DFT results

When n-type carriers in germanium-I is calculated with HSE06 + SOC, the peak relaxation-time-normalized power factor at 300 K with S at least 100 μV K⁻¹ in absolute value is 14 ×10¹⁰ W/(m K² s), the peak relaxation-time-normalized power factor at 600 K with S at least 100 μV K⁻¹ in absolute value is 45 ×10¹⁰ W/(m K² s) and the peak relaxation-time-normalized power factor at 900 K with S at least 100 μV K⁻¹ in absolute value is 120 ×10¹⁰ W/(m K² s).
When AlBAs2 (P-4m2, #115) ((001) plane strained biaxially by +0.5%) is calculated with DFT (PBEsol), the lowest optical phonon frequency at Γ (imaginary shown as negative) is 116.8 cm-1, the lattice thermal conductivity (κxx + κyy + κzz)/3 at 300 K is 73.55 W/m·K, the κL (⊥ c, 300 K) is 78.32 W/m·K, the c-axis lattice thermal conductivity at 300 K is 64.02 W/m·K and the directionally averaged lattice thermal conductivity at 300 K without isotope scattering is 74.62 W/m·K.
We ran hybrid DFT (HSE06) on CsLuW2O8 (P2/c, #13) and found that its computed energy band gap is 4.95 eV.
When ErPdTl (P-62m) is calculated with DFT (r2SCAN), the rigidity modulus is 31.5 GPa, the E is 85.3 GPa, the transverse contraction ratio is 0.35, the mass density is 12.3 g cm⁻³, the K is 95.1 GPa and the A^U is 0.19.
We ran DFT (r2SCAN) on BaIrIn5 (P4/mmm) and found that its resistivity–mean free path product along the worst axis is 27.6 ×10⁻¹⁶ Ω m².
When WP6O9 (P63/mmc) is calculated with DFT (r2SCAN), the formation energy per atom is -1.68 eV/atom.
When Gd2O3 (C2/m) is calculated with DFT (r2SCAN), the frequency of the lowest-lying optic mode at the zone centre is 51 cm-1.
When Sr2YAg5S6 (C2/m) is calculated with DFT (r2SCAN), the high-frequency dielectric constant is 6.45, the ionic dielectric constant ε_ion is 8.06, the refraction index is 2.54, the double refraction is 0.140, the optical reflectivity at photon energies below Eg is 0.189 and the electronic polarisability is 47.7 Å³ per formula unit.
We ran strained cells' stresses (r2SCAN) on cubic pyrochlore yttrium digermanate and found that its longitudinal elastic constant supplied to AMSET is 381 GPa.
When a neutral Sr vacancy in SrP (P-62m) (site 3f at 0.3 0 0, Sr-rich) is calculated with r2SCAN+rVV10, the unrelaxed defect formation energy is 4.72 eV.
We ran DFT (PBEsol) on the (100) facet of CuIn2AsSe2 (I-4m2, #119) (thickness t = 8.4 Å) and found that its surface energy is 0.46 J/m2.
When O_{Se} in In2Se3 (diindium triselenide) (Imm2, #44) (4d site at (0, 0.35, 0.21)) is calculated with r2SCAN+rVV10 with HSE06 band edges, the unpaired electron number in the q = +1 state is 1 and the unpaired electron number in the q = 0 state is 0.00.
When Ti_{Si} in amorphous Si3N4 (site-to-site average) is calculated with hybrid DFT (HSE06) (remark: this method failed its lab check in oxides; a learned potential made the glass), the acceptor level (0/1−) above Ev is 2.88 eV and the acceptor level (0/1−) below Ec is 1.33 eV.
We ran hybrid DFT (HSE06) on Sn on Te's site in α-TeO2 (P41212) (remark: further charges may be stable) and found that its E_ZPL (hole capture, initial charge -1) is 2.38 eV, its Franck–Condon shift for hole capture at charge -1 is 1.24 eV, its average phonon energy ⟨ħω⟩ for hole trapping at a defect of charge -1 is 50 meV, its lower bound on the electron–phonon coupling strength (Huang–Rhys S) for hole capture at defect charge -1 is 24.8, its classical energy barrier for hole capture by multiphonon emission at charge -1 is 0.26 eV and its emission maximum assuming radiative hole capture by a center of charge -1 is 1.14 eV.
We ran PBEsol+DMFT on VCu3 (Pm-3m, #221) and found that its largest local d moment surviving at long times in the paramagnet is 2.958 μ_B and its largest instantaneous d-electron local moment is 3.232 μ_B.
When the (100) surface of SrMgSi (Pnma) (11.6 Å film) is calculated with TASK, the surface electron affinity is 3.72 eV.
When BaAlSiH (P3m1, #156) is calculated with r2SCAN + SOC, the spin-orbit-induced spin splitting in the valence band is 14 meV and the conduction-band spin splitting Δc is 13 meV.
When SrPdAgSn2 (I-4m2, #119) is calculated with DFT (r2SCAN), the spectral position of the reflectivity minimum is 520 nm and the dip reflectance is 38 %.
When WRuRhIr (Pmmm, #47) is calculated with DFT (r2SCAN), the N_5d(EF) of W in states/(eV·W atom) is 0.29, the N_4d(EF) of Ru in states/(eV·Ru atom) is 0.51, the N_4d(EF) of Rh in states/(eV·Rh atom) is 0.30 and the N_5d(EF) of Ir in states/(eV·Ir atom) is 0.36.
We ran DFT (PBEsol) on MoNi3Cu2Pd2 (Pm, #6) (superlattice, 2/2 stacking) and found that its formation energy per atom is 0.06 eV/atom.
When largely disordered MgY in contact with amorphous Al2O3, with 4.5 O/nm² at the interface is calculated with r2SCAN with HSE06 band edges (remark: a learned potential made the glass; doubtful), the p-type barrier height is 5.359 eV.
When AlGaS2Te (Pmm2, #25) (superlattice, 2/2 stacking) is calculated with DFT (PBEsol), the GH is 20.10 GPa, the E_VRH is 48.62 GPa, the median of the energy distribution of optical transitions is 5.176 eV, the Poisson's ratio (Hill) is 0.210, the vL (polycrystal) is 3.778 km/s and the polycrystalline transverse sound velocity is 2.290 km/s.
When double perovskite bismuth iron chromium oxide is calculated with r2SCAN+U and HSE06, the stiffness coefficient c15 is 5.1 GPa.
When Al2SnCl8 (C2/c) is calculated with r2SCAN+rVV10, the energy above the hull (EAH) is 10 meV atom⁻¹, the cohesive energy per atom is 3.62 eV/atom, the mass density is 2.49 g cm⁻³ and the formation energy with SOC is -1.668 eV/atom.